Calculated properties

We ran r²SCAN+rVV10 on amorphous Y86La8Al6 oxide (remark: a learned potential made the glass) and found that its density d is 5.17 g/cm3.

We ran r²SCAN+rVV10 on amorphous Ta76Zr24 oxide (remark: a learned potential made the glass) and found that its volumetric mass density is 7.044 g/cm3, its modulus of elasticity in tension is 90.410 GPa, its average cation coordination is 5.770, its avg. bond length is 2.001 Å and its formation energy E_f is -3.144 eV atom⁻¹.

When rhombohedral Al9Ba2 (No. 167) is calculated with r2SCAN, the ρ_calc is 3.33 g/cm3, the energy above the convex hull of competing phases is 83 meV/atom, the atomization energy per atom is 3.48 eV atom⁻¹ and the DOS(E_F) is 0.26 per eV per atom.

We ran r²SCAN+rVV10 on a-Si0.64Zr0.23B0.13O1.935 (remark: a learned potential made the glass) and found that its volumetric mass density is 2.922 g/cm3, its modulus of elasticity in tension is 69.545 GPa, its average cation coordination is 4.221, its avg. bond length is 1.728 Å and its formation energy E_f is -3.043 eV atom⁻¹.

We ran r²SCAN+rVV10 on Tl3TaS2 (P-6m2) and found that its ρ_calc is 10.06 g/cm3, its energy above the convex hull of competing phases is 20 meV/atom, its atomization energy per atom is 4.26 eV atom⁻¹ and its DOS(E_F) is 0.43 per eV per atom.

When orthorhombic HgPb2Se3 (No. 71) is calculated with r2SCAN, the ρ_calc is 8.544 g/cm3, the mean nearest-neighbour (NN) spacing is 2.936 Å, the length of lattice vector a is 4.249 Å, the b-axis length is 6.151 Å, the c is 12.67 Å and the ⟨d_NN⟩ (Se site, 6-fold coordination) is 3.024 Å.

When tetragonal Co4SmB4 (No. 86) is calculated with r2SCAN, the ρ_calc is 7.77 g/cm3, the energy above the convex hull of competing phases is -16 meV/atom and the DOS(E_F) is 0.40 per eV per atom.

When a-Sn0.71Zn0.18Ga0.11O1.765 is calculated with r²SCAN+rVV10 (remark: a learned potential made the glass), the volumetric mass density is 6.367 g/cm3, the modulus of elasticity in tension is 131 GPa, the average cation coordination is 5.56, the avg. bond length is 2.049 Å and the formation energy E_f is -1.75 eV atom⁻¹.

We ran r2SCAN on CaFe2O4-type Gd2BaO4 and found that its ρ_calc is 7.57 g/cm3, its energy above the convex hull of competing phases is -32 meV/atom and its atomization energy per atom is 6.54 eV atom⁻¹.

We ran HSE06+D3 on trigonal TiZr2Se6 (No. 162) and found that its ρ_calc is 5.257 g/cm3, its mean nearest-neighbour (NN) spacing is 2.591 Å, its length of lattice vector a is 6.405 Å, its c is 6.262 Å and its average distance from Zr to its 6 nearest neighbors is 2.671 Å.

When Ti5NbPt2 (P-4m2) is calculated with r2SCAN, the ρ_calc is 9.29 g/cm3.

When hexagonal Ba3BO3As (No. 194) is calculated with r²SCAN+rVV10, the ρ_calc is 4.99 g/cm3, the energy above the convex hull of competing phases is -43 meV/atom and the atomization energy per atom is 5.65 eV atom⁻¹.

When tetragonal Al3Ru (No. 136) is calculated with r²SCAN+rVV10, the ρ_calc is 4.40 g/cm3, the energy above the convex hull of competing phases is 93 meV/atom and the atomization energy per atom is 4.97 eV atom⁻¹.

When CaBAsO5 (P3121) is calculated with r2SCAN, the ρ_calc is 3.693 g/cm3, the mean nearest-neighbour (NN) spacing is 1.653 Å, the length of lattice vector a is 6.820 Å, the c is 6.893 Å and the ⟨d_NN⟩ (As site, 4-fold coordination) is 1.696 Å. Experiment gives CaBAsO5 (hexagonal) a density of 3.7 g/cm³.

When rhombohedral PdAs2S4 (No. 166) is calculated with r²SCAN+rVV10, the ρ_calc is 4.01 g/cm3, the energy above the convex hull of competing phases is 96 meV/atom and the atomization energy per atom is 3.43 eV atom⁻¹.

We ran r2SCAN on orthorhombic Ga3Hf2 (No. 43) and found that its ρ_calc is 10.82 g/cm3, its atomization energy per atom is 4.81 eV atom⁻¹ and its DOS(E_F) is 0.419 per eV per atom.